Calculated properties

1. reidite (O₄SiZr) in I4₁/a: HSE06 ε∞ 4.02, refr. index 2.01, optical anisotropy Δn 0.010, below-gap reflectance 0.112, electronic dipole polarizability 7.08 Å³ per formula unit [lab value: O4SiZr (phase not stated): electronic permittivity = 3.8 (from refractive index squared); O4SiZr (zircon, I41/amd): refractive index = 1.92 (at 589 nm, 293 K), size of the birefringence = 0.059 (at 589 nm, high type)]
2. GeRh₃Ti₂ in Cmmm: r²SCAN plasma frequency 4.17 eV, r.m.s. Fermi speed 3.44 ×10⁵ m/s, ρ0 × λ 10.9 ×10⁻¹⁶ Ω m², min. plasma freq. 2.42 eV, plasma frequency along the direction where it is highest 6.13 eV, resistivity–mean free path product along the best axis 5.84 ×10⁻¹⁶ Ω m²
3. OSc₂ in I4₁/amd: r2SCAN+rVV10 electronic density of states near the Fermi level (within about 0.2 eV) 0.579 states/eV per atom
4. Mg₂STe in R3m: r2SCAN+rVV10 B/G 2.85, speed of sound (longitudinal) 4.67 km/s, transverse elastic wave velocity vt 2.28 km/s, average acoustic velocity 2.56 km/s, characteristic Debye temperature Θ 252 K, glass limit of κ_lat 0.56 W/m·K
5. Cl₃NbSe in P2/c, Cl-site vacancy (VCl), site 4g at 0.36 0.29 0.07, in the growth that favours it most: r2SCAN+rVV10 with HSE06 band edges ΔEf(q = +1) with the Fermi energy at the VBM 0.79 eV, ΔEf(q = 0) with the Fermi energy at the VBM 1.54 eV, ΔEf(q = -1) with the Fermi energy at the VBM 4.33 eV
6. MoPd₃Pt₁₂ in P4/mmm: r²SCAN average partial charge on molybdenum by Bader partitioning 1.32 e, average partial charge on palladium by Bader partitioning 0.16 e, average partial charge on platinum by Bader partitioning -0.15 e
7. Co₈Hf₂Sn₃Ti₃ in Pm3̄m: r²SCAN maximum magnetic moment on an individual atom 1.28 Bohr magnetons, magnetisation μ0M 0.40 T, spin polarization ratio at the Fermi energy (absolute value) 100 %, energy gain of the FM state over the most stable alternative spin configuration 107 meV per magnetic atom
8. GaMg₄Rh₂Si in P6̄m2: r²SCAN average partial charge on magnesium by Bader partitioning 1.52 e, average partial charge on rhodium by Bader partitioning -2.72 e, average partial charge on gallium by Bader partitioning -0.25 e, average partial charge on silicon by Bader partitioning -0.38 e
9. Cu₂GaRh in P4/mmm: MACE-MPA-0 (machine-learned potential) lowest optical-branch frequency at the BZ center (negative for an imaginary mode) 123.8 cm⁻¹
10. BrFOSn₂ in Cmme: r²SCAN Vzz at the Sn nucleus -18.4 ×10²¹ V/m², EFG asymmetry (Sn) 0.64, Vzz at the O nucleus -0.67 ×10²¹ V/m², EFG asymmetry (O) 0.82, magnitude of CQ(O) 0.412 MHz, highest ν_NQR(O) 0.112 MHz
11. BaGeSi3O9 in P-6c2, N on O's site, site 6k at 0.41 0.26 0.25, in the growth that favours it most: r2SCAN with HSE06 band edges ΔEf(q = +2) with the Fermi energy at the VBM 1.78 eV, ΔEf(q = 0) with the Fermi energy at the VBM 3.18 eV, ΔEf(q = -1) with the Fermi energy at the VBM 5.55 eV
12. Nb5WMo4 in P4/mmm: r²SCAN reflectance (λ = 450 nm) 57 %, reflectance (λ = 550 nm) 53 %, reflectance (λ = 633 nm) 57 %, reflectance (λ = 650 nm) 59 %
13. MgTa2Ir3Sb3 in Cc, interstitial H, in the growth that favours it most: r2SCAN with HSE06 band edges ΔHf (EF = E_VBM + Eg/2) 1.60 eV
14. BiMgSbSr₂ in Cmc2₁: r2SCAN+rVV10 and r2SCAN (remark: signs depend on the cell's orientation) piezoelectric polarisation per unit strain, e15 -0.04 C/m², piezoelectric polarisation per unit strain, e24 -0.18 C/m², piezoelectric polarisation per unit strain, e31 0.01 C/m², piezoelectric polarisation per unit strain, e32 -0.45 C/m², piezoelectric polarisation per unit strain, e33 0.73 C/m²
15. 1T-Te₂Ti, Au on the Ti site (AuTi), 1 in 9: SevenNet-l3i5 (machine-learned potential) (remark: doubtful: it includes the strain energy of another functional's geometry) substitution energy E_sub 2.30 eV
16. rhombohedral FHoO(0001) surface, top layer F, then Ho, from the bulk band edges: HSE06 (remark: 4f levels left out) surface ionisation energy 7.58 eV
17. Ba2GaSbN in P21/m: HSE06 theoretical E_gap with SO coupling 0.00 eV
18. CeCsF₆K in P3̄1c: r²SCAN formation energy from the elements -3.58 eV per atom
19. CuS₄Sc₅ in C2/m: r²SCAN absorptive part of the interband relative permittivity at 0.5 eV 58, absorptive part of the interband relative permittivity at 0.75 eV 41, absorptive part of the interband relative permittivity at 1 eV 33, absorptive part of the interband relative permittivity at 1.25 eV 24, absorptive part of the interband relative permittivity at 1.5 eV 18, absorptive part of the interband relative permittivity at 2 eV 9.2
20. Cr₂NbW in Fm3̄m: r²SCAN formation energy from the elements 0.14 eV per atom
21. BiCa₂O₆Ta in Fm3̄m: r²SCAN hole conductivity effective mass (directional harmonic mean) 0.344 m_e
22. O₃SrTe in P2₁/c: r²SCAN single-crystal elastic constant C44 29.2 GPa, single-crystal elastic constant C55 15.1 GPa, single-crystal elastic constant C66 26.2 GPa, single-crystal elastic constant C15 -8.2 GPa, single-crystal elastic constant C25 -4.7 GPa, single-crystal elastic constant C35 4.1 GPa
23. MoO₃₂Sr₁₆V₇ in P1̄: r2SCAN+U maximum magnetic moment on an individual atom 0.96 Bohr magnetons, magnetisation μ0M 0.00 T, energy gain of the FM state over the most stable alternative spin configuration -6 meV per magnetic atom
24. LaRu2Ga2 in I4/mmm: r²SCAN absorptive part of the interband relative permittivity at 3 eV 13, absorptive part of the interband relative permittivity at 5 eV 7.2
25. beta-NNb₂: a learned potential, on slabs that it relaxed and DFT didn't area-weighted surface energy of the Wulff shape (MLIP-relaxed slabs, no DFT relaxation) 3.04 J m-2, surface area share of the dominant form in the equilibrium morphology (slabs relaxed by ML potential, not DFT) 41 %, equilibrium crystal shape (ECS) flatness (slabs relaxed by ML potential, not DFT) 1, equilibrium crystal shape (ECS) elongation from MLFF-relaxed slabs without DFT relaxation 1.07, equilibrium morphology sphericity (slabs optimised by ML potential, not by DFT) 0.96
26. BaSr2CaPt in P4/mmm: MACE-MPA-0 (machine-learned potential) elastic stiffness coefficient c44 10.46 GPa, VRH Poisson's ratio 0.282, longitudinal wave velocity of the polycrystalline aggregate 3.073 km/s, polycrystalline transverse sound velocity 1.693 km/s, Debye temperature from elastic constants 159.7 K
27. CuPt-ordered AlAs₂Ga: r²SCAN bulk elastic modulus 74 GPa
28. INd₃S₈Si₂ in C2/c, at 600 K: r²SCAN κL 0.59 W/m·K, lattice contribution to thermal conductivity in the isotopically pure limit 0.60 W/m·K, lattice thermal conductivity κL for 100 nm grains 0.55 W/m·K, phononic thermal diffusivity 0.36 mm²/s, CV 1.66 MJ/(m³ K), heat-capacity-weighted phonon–phonon linewidth in per cent of frequency 5.7
29. Heusler AgAuZn₂: r²SCAN α²F-weighted log-average phonon energy from r2SCAN 8.0 meV, defect-free London length λL with the r2SCAN functional 26 nm, intrinsic coherence length ξ0 from r²SCAN 4359 nm, r2SCAN-calculated λ × mean-squared phonon energy 56 meV²
30. BaCuF₈Pd₂ in P1̄: HSE06 ε∞ 2.69, refr. index 1.64, optical anisotropy Δn 0.133, below-gap reflectance 0.059, electronic dipole polarizability 15.3 Å³ per formula unit
31. Hf₂Ni₄Sb₄Ti in I4̄2m: r²SCAN electron band mass 0.94 m_e
32. AgCu₄Ti in F4̄3m: PBEsol lowest optical-branch frequency at the BZ center (negative for an imaginary mode) 94.86 cm⁻¹